- RhVS3 in P21/c: r²SCAN+rVV10 total spin moment 0.00 μB per formula unit
- P-Cu2S4W: r²SCAN net magnetic moment per formula unit 0.00 μB
- AlCuInMn in No. 99: LDA (remark: another spin order may be lower) net magnetic moment 2.46 μB/formula unit
- Cl4MnRb in No. 13: r²SCAN+U total magnetic moment 0.00 μB per formula unit
- MoCdInF6 in P312: PBEsol+SOC (remark: another spin order may be lower) total spin moment 2.99 μB/formula unit
- Cs2SiP2 in Ibam: HSE06 magnetic moment 0.00 μB per formula unit
- I3Mo in No. 193: r²SCAN+U+rVV10 net moment 0.00 μB per formula unit
- CrCu2Se4 in No. 39: mBEEF (remark: another spin order may be lower) total spin moment per formula unit 0.74 μB
- Cs4F12Ni3Zn in No. 166: r²SCAN (remark: another spin order may be lower) total magnetic moment 6.0 μB/formula unit
- CoNi2Si4V2 in No. 156: MGGAC (remark: another spin order may be lower) total magnetic moment 1.54 μB/formula unit
- AuC6Ca2 in No. 164: r²SCAN total spin moment 0.00 μB per formula unit
- CaCoSn in No. 129: HSE06 (remark: other calculations of this phase find no net moment) net moment per formula unit 1.88 μB